First-principles data

Within DFT (LDA), Bi2O3 (bismuth oxide) (Pn-3m) is found to have a unit-cell volume (Z = 2) of 164.0 Å³ and a volume per atom of 16.40 Å³.

Within PET-OMAD-S (machine-learned potential), CsAuO (I4/mmm) is found to have a unit-cell volume (24 atoms) of 622.1 Å³.

Zr3Ir (I-42m) was studied in DFT (r2SCAN), where its unit-cell volume equals 665.3 Å³ and its number of formula units Z equals 8.

Within PBEsol+D3(BJ), GaAlAs2 (P3m1) is found to have a unit-cell volume of 178.9 Å³ and a number of formula units Z of 2.

Within r²SCAN+rVV10, KAgHgBr4 (P21/m) is found to have a unit-cell volume of 425.9 Å³, a number of formula units Z of 2 and a volume per atom of 30.42 Å³.

Within DFT-PBEsol, La3As2S (Immm) is found to have a unit-cell volume of 326.3 Å³ and a number of atoms in the cell of 12.

LiMnP (R-3m) was studied in DFT (r2SCAN), where its unit-cell volume (hexagonal axes) equals 293.6 Å³, its number of formula units Z equals 6 and its volume per atom equals 16.31 Å³.

Within DFT-PBE, Ga4C (Pm-3m) is found to have a unit-cell volume (Z = 1) of 84.48 Å³.

WNb2VO8 (Pmmm) was studied in DFT-PBE, where its unit-cell volume equals 137.8 Å³ and its number of formula units Z equals 1.

Within PBE0, CsHBr2 (I4/mcm) is found to have a unit-cell volume (Z = 4) of 574.6 Å³.

Within DFT-PBE, Cs2As2N (Fmmm) is found to have a unit-cell volume (Z = 8) of 1457 Å³ and a volume per atom of 36.43 Å³.

Within r²SCAN+rVV10, SrCa3Rh (Pm-3m) is found to have a unit-cell volume (Z = 1) of 180.1 Å³ and a volume per atom of 36.01 Å³.